| compound | symmetry | case | method | result |
|---|---|---|---|---|
| TiGeO4 | I41/a | - | HSE06 | theoretical smallest direct gap 4.423 eV |
| C6H8Cl2N2Pd | P2/c | - | r2SCAN+rVV10 | mean electron effective mass 1.69 electron masses |
| Cu2MnTiS4 | Fmm2 | at the lattice parameters of Cu2MnZrS4 | SevenNet-0+D3(BJ) (machine-learned potential) | shear modulus (Hill average) 17.53 GPa; Young's modulus (Hill average) 47.93 GPa; Poisson's ratio (Hill average) 0.367; longitudinal speed of sound in a polycrystal 4.667 km/s; transverse speed of sound in a polycrystal 2.141 km/s; elastic Debye temperature 267.1 K |
| Y3InN | P63/mmc | - | r2SCAN | bulk modulus 72 GPa |